Calculated properties

r2SCAN+U+rVV10 predicts that Fe9(OH)27·5H2O [P1, triclinic] has a magnetisation with non-collinear order allowed of 0.00 T and an EFM − E_min (minimum over collinear and non-collinear orders) of 115 meV per magnetic atom.